Calculated properties

Calculations on In1 N6 Sc5 in Cm with PET-OMAD-S (machine-learned potential) yield a unit cell volume (24 atoms) of 320.9 Å³ and a volume per atom of 13.37 Å³. With rev-vdW-DF2, we obtain for tetragonal lithium metaborate a unit cell volume of 115.5 Å³ and a number of atoms in the cell of 16. With DFT (r2SCAN), we obtain for Pb1 S1 Sn1 Te1 in P4/mmm a unit cell volume of 120.6 Å³, a number of formula units Z of 1 and a volume per atom of 30.16 Å³. Calculations on CuMo3 in R-3m with DFT-PBE yield a unit cell volume (hexagonal axes, 12 atoms) of 183.6 Å³.